compound & symmetry & system & method & scalar surface stress ½ Tr f (positive if tensile) [N/m] \\
\hline
tetragonal AlAuPt₂ & P4/mmm & (100) slab, terminated by a half layer of Pt over AuAl & r2SCAN & 2.2 \\
orthorhombic BaPRbS₄ & Pnma & (100) slab, terminated by RbS₂ over Ba & r²SCAN+rVV10 & 0.2 \\
cubic ordered Ba₀.₅Sr₀.₅Mg & Fm-3m & (100) slab, terminated by a half layer of Mg over BaSr & r2SCAN & 0.3 \\
cubic BaIrP & P2₁3 & (100) slab, terminated by Ir over Ba & r2SCAN & 0.5 \\
monoclinic GaPt₂Sn & P2₁/m & (001) slab, terminated by Ga over 2 Pt & r2SCAN & -0.2 \\
monoclinic La₃O₇W & P2₁/m & (12-1) slab, terminated by a half layer of O over O and O & r²SCAN+U & 0.8 \\
parkerite (Bi₂Ni₃S₂) & - & (111) slab, terminated by a half layer of Ni over S & r2SCAN & 0.7 \\
Sc6In2O & Fm-3m & (110) surface, ending in half a plane of Sc over Sc2In2O & r2SCAN & 0.7 \\
hexagonal BPt₂ & P6₃/mmc & (10-10) slab, terminated by BPt2 over BPt2 & r2SCAN & 1.4 \\
vacancy-ordered double perovskite Br₆Rb₂Ti & - & (331) slab, terminated by 2 Br (out of RbBr₃) over RbBr (out of RbBr₃) and Ti & r²SCAN+rVV10 & 0.0 \\
orthorhombic B₂Fe & Pnma & (110) slab, terminated by B over FeB & r2SCAN & 2.1 \\
trigonal Ge₂LaMgPd₂ & P-3m1 & (10-10) slab, terminated by a half layer of LaMg over PdGe & r2SCAN & 0.6 \\
cubic LaMgZn₂ & Fm-3m & (110) slab, terminated by LaMgZn₂ over LaMgZn₂ & r2SCAN & 1.1 \\
orthorhombic TiW & Pmmn & (011) slab, terminated by a half layer of Ti over TiW & r2SCAN & 2.9 \\
trigonal InO₈ScW₂ & P-3m1 & (0001) slab, terminated by a half layer of In over O & r²SCAN+U & -0.2 \\
tetragonal Ga₃InLa₂Pd₄ & P-4m2 & (112) slab, terminated by Ga over Pd & r2SCAN & 0.8 \\
Heusler Ru2TiSn & Fm-3m & (110) surface, ending in Ru2TiSn over Ru2TiSn & r2SCAN & 3.0 \\
tetragonal B₂Rh₅Sc₂Ti & P4/mbm & (311) slab, terminated by a half layer of Rh over ScRhB & r2SCAN & 2.2 \\
2H-BaMnO₃ & P6₃/mmc & (10-10) slab, terminated by Ba over O & r²SCAN+U & 0.9 \\
Mg2InGa2 & P4/mbm & (100) surface, ending in half a plane of In over Ga & r2SCAN & 0.9 \\
orthorhombic RuSi & Immm & (110) slab, terminated by Si over 2 Ru & r2SCAN & 1.2 \\
monoclinic BS₂ & P2₁/c & (001) slab, terminated by BS₂ over BS₂ & r²SCAN+rVV10 & 0.0 \\
orthorhombic CuHfSi & Pnma & (210) slab, terminated by Si over Hf & r2SCAN & 2.3 \\
trigonal Si₇Zr₁₀ & P-31m & (10-11) slab, terminated by Zr over Si & r2SCAN & 2.4 \\
monoclinic CuO₃Ta & C2/m & (001) slab, terminated by a half layer of Cu over O & r2SCAN & 1.2 \\
Sc4Rh2Pd & R-3m & (10-11) surface, ending in Sc over Rh, Sc and Pd & r2SCAN & 0.4 \\
fluorite-type CoSi2 & Fm-3m & (110) surface, ending in half a plane of CoSi2 over CoSi2 & r2SCAN & 1.3 \\
monoclinic Ba₃Mg₂Sb₄ & C2/m & (010) slab, terminated by Ba₃Mg₂Sb₄ over Ba₃Mg₂Sb₄ & r²SCAN+rVV10 & 0.2 \\
SrAg2MnV2O8 & C2/c & (10-2) surface, ending in O over O, O and V & r²SCAN+U & 0.5 \\
orthorhombic B₄FeSc & Pbam & (211) slab, terminated by B4FeSc over B4FeSc & r2SCAN & 2.4 \\
monoclinic La₄PSTe₂ & P2/m & (001) slab, terminated by a half layer of Te over 2 La & r²SCAN+rVV10 & 0.7 \\
orthorhombic Ga₅Y₃ & Pnma & (100) slab, terminated by Ga over Ga and 2 Y & r2SCAN & 0.7 \\